DFT results

formula & symmetry & case & functional & result \\
\hline
GdBi2O4Cl(114) slab & P4/mmm & top layer BiO2, then GdCl & r2SCAN & energy of filled surface states above the top of the valence band 0.40 eV; isotropic surface stress f (tensile positive) -0.6 N/m \\
CuCrO2 & P63/mmc & (11-20) surface, ending in CuCrO2 over CuCrO2 & r2SCAN+U & energy of filled surface states above the top of the valence band 0.12 eV; surface LUMO depth below the bulk conduction band minimum 0.79 eV; isotropic surface stress f (tensile positive) 0.3 N/m \\
LiSrP(0001) slab & P6_3/mmc & top layer half a plane of LiP, then Sr & r2SCAN & energy of filled surface states above the top of the valence band 0.14 eV; surface LUMO depth below the bulk conduction band minimum 0.45 eV; isotropic surface stress f (tensile positive) 0.1 N/m \\
NiMn(SeO4)2(10-11) slab & P-3m1 & top layer half a plane of Ni, then 2 O & r2SCAN+U & energy of filled surface states above the top of the valence band 0.87 eV; isotropic surface stress f (tensile positive) -0.2 N/m \\
La3CoGaS7 & P63 & (11-20) surface, ending in half a plane of S over half a plane of Co2Ga2S2, half a plane of S, La, 2 S, S, LaS, La, La, LaS, S, 2 S, La and 2 S & r2SCAN & energy of filled surface states above the top of the valence band 0.33 eV; isotropic surface stress f (tensile positive) -0.1 N/m \\
MgNiO3(0001) slab & R-3 & top layer Mg, then 3 O & r2SCAN+U & energy of filled surface states above the top of the valence band 0.51 eV; isotropic surface stress f (tensile positive) -1.2 N/m \\
BaBi2F8(100) slab & C2/m & top layer 2 F, then F & r2SCAN & energy of filled surface states above the top of the valence band 0.11 eV; isotropic surface stress f (tensile positive) 0.9 N/m \\
K6Pb2O5 & P-1 & (203) surface, ending in Pb (out of PbO) over half a plane of K12Pb2O8, O (out of PbO) and PbO & r2SCAN & energy of filled surface states above the top of the valence band 0.68 eV; surface LUMO depth below the bulk conduction band minimum 1.20 eV; isotropic surface stress f (tensile positive) 0.2 N/m \\
Li2CuW2O8(12-2) slab & P-1 & top layer O (out of LiO4), then LiO4, CuW2, LiO3 (out of LiO4) and LiO4 & r2SCAN & energy of filled surface states above the top of the valence band 0.33 eV; surface LUMO depth below the bulk conduction band minimum 0.50 eV; isotropic surface stress f (tensile positive) 1.7 N/m \\
La2(SO4)3(001) slab & C2/c & top layer half a plane of O, then O & r2SCAN & energy of filled surface states above the top of the valence band 0.14 eV; surface LUMO depth below the bulk conduction band minimum 0.21 eV; isotropic surface stress f (tensile positive) 1.0 N/m \\
InSb(P2O7)2(010) slab & Pna2_1 & top layer O, then O and PO & r2SCAN & energy of filled surface states above the top of the valence band 1.46 eV; surface LUMO depth below the bulk conduction band minimum 0.81 eV; isotropic surface stress f (tensile positive) 1.2 N/m \\